DFT results

* PbCl4 in C2/c: HSE06+D3(BJ) lowest optical-branch frequency at the BZ center (negative for an imaginary mode) 28.23 cm⁻¹
* orthorhombic sodium aluminium hydride in Cmcm: DFT (r2SCAN) (remark: doubtful: two programs disagree under PBEsol) lowest optical-branch frequency at the BZ center (negative for an imaginary mode) 46.62 cm⁻¹
* monoclinic AlLu2O6Sc in C2/m, +3% strain along the [010] axis, no transverse cell relaxation: DFT (r2SCAN) lowest optical-branch frequency at the BZ center (negative for an imaginary mode) -47.12 cm⁻¹, mean high-frequency relative permittivity 4.142, long-wavelength index of refraction (isotropic average) 2.035
* chalcopyrite AGS, biaxial ε_∥ = +1.5%, (110) plane: hybrid DFT (HSE06) lowest optical-branch frequency at the BZ center (negative for an imaginary mode) 40.50 cm⁻¹
* SrScAlTeSe3 in Aem2: DFT (r2SCAN) lowest optical-branch frequency at the BZ center (negative for an imaginary mode) 50.37 cm⁻¹, mean high-frequency relative permittivity 5.748, long-wavelength index of refraction (isotropic average) 2.397
* trigonal CsO8S2Sc in P-3m1, in the unit cell of RbScS2O8: DFT (LDA) lowest optical-branch frequency at the BZ center (negative for an imaginary mode) -97.50 cm⁻¹, mean high-frequency relative permittivity 2.853, long-wavelength index of refraction (isotropic average) 1.689, birefringence n_∥ − n_⊥ relative to the optic axis -0.040 [observed: unstrained CsO8S2Sc (trigonal, anhydrous alum type, P321): refractive index 1.563 (single crystal, at 589 nm, along c)]
* orthorhombic ClGeI in Pnma: r2SCAN+rVV10 lowest optical-branch frequency at the BZ center (negative for an imaginary mode) 28.94 cm⁻¹
* TiCu2Al in Fm-3m, -1% biaxial strain in the (110) plane: DFT (r2SCAN) lowest optical-branch frequency at the BZ center (negative for an imaginary mode) 142.1 cm⁻¹
* rhombohedral AlAs7Ga5In in R3m: DFT (PBEsol) lowest optical-branch frequency at the BZ center (negative for an imaginary mode) 31.29 cm⁻¹, κ_l,avg (300 K) 17.63 W m⁻¹ K⁻¹, lattice thermal conductivity perpendicular to the c axis at 300 K 20.27 W m⁻¹ K⁻¹, lattice thermal conductivity κ_L along c at 300 K 12.34 W m⁻¹ K⁻¹, isotropic average of the lattice thermal conductivity tensor at 300 K in the absence of isotopic disorder 17.81 W m⁻¹ K⁻¹
* hexagonal diamond elemental tin in P63/mmc, biaxial ε_∥ = -1%, (0001) plane: MACE-MPA-0 (machine-learned potential) lowest optical-branch frequency at the BZ center (negative for an imaginary mode) 34.93 cm⁻¹
* orthorhombic AlCaS4Tl in Cmcm: PET-MAD-S 1.6 (machine-learned potential) lowest optical-branch frequency at the BZ center (negative for an imaginary mode) 27.49 cm⁻¹
* rhombohedral CdIn4O8Zn in R3m, biaxial ε_∥ = -0.8%, (0001) plane: MACE-MPA-0 (machine-learned potential) lowest optical-branch frequency at the BZ center (negative for an imaginary mode) 78.66 cm⁻¹
* rhombohedral Cl3InK in R3, biaxial ε_∥ = +0.5%, (0001) plane: DFT (PBEsol) lowest optical-branch frequency at the BZ center (negative for an imaginary mode) 53.76 cm⁻¹, mean high-frequency relative permittivity 3.530, long-wavelength index of refraction (isotropic average) 1.879
* trigonal Hf2LiN3 in P-3m1: DFT (PBEsol) lowest optical-branch frequency at the BZ center (negative for an imaginary mode) 74.01 cm⁻¹, mean high-frequency relative permittivity 8.223, κ_l,avg (300 K) 15.25 W m⁻¹ K⁻¹, lattice thermal conductivity perpendicular to the c axis at 300 K 19.66 W m⁻¹ K⁻¹, lattice thermal conductivity κ_L along c at 300 K 6.438 W m⁻¹ K⁻¹, isotropic average of the lattice thermal conductivity tensor at 300 K in the absence of isotopic disorder 15.38 W m⁻¹ K⁻¹
* rhombohedral BeHg2Te4Zn in R3m: DFT (r2SCAN) lowest optical-branch frequency at the BZ center (negative for an imaginary mode) 16.93 cm⁻¹
* tetragonal Au2NbV in P4/mmm, biaxial ε_∥ = +0.75%, (110) plane: hybrid DFT (HSE06) lowest optical-branch frequency at the BZ center (negative for an imaginary mode) 69.71 cm⁻¹